intermetallic TmNi2Al3 in P6/mmm / r²SCAN / number of 5d electrons per thulium atom in filled states 2.1 / E_F-referenced center of mass of the occupied Tm 5d partial DOS -2.70 eV / number of 3d electrons per nickel atom in filled states 8.9 / E_F-referenced center of mass of the occupied Ni 3d partial DOS -2.30 eV / number of 3p electrons per aluminum atom in filled states 2.4 / E_F-referenced center of mass of the occupied Al 3p partial DOS -3.60 eV
cesium gold fluoride (Cs3AuF6) in P4/mnc / r²SCAN / number of 5p electrons per cesium atom in filled states 5.9 / Cs 5p-band center vs. VBM (occupied states) -6.05 eV / number of 5d electrons per gold atom in filled states 8.6 / Au 5d-band center vs. VBM (occupied states) -3.55 eV / number of 2p electrons per fluorine atom in filled states 5.7 / F 2p-band center vs. VBM (occupied states) -2.66 eV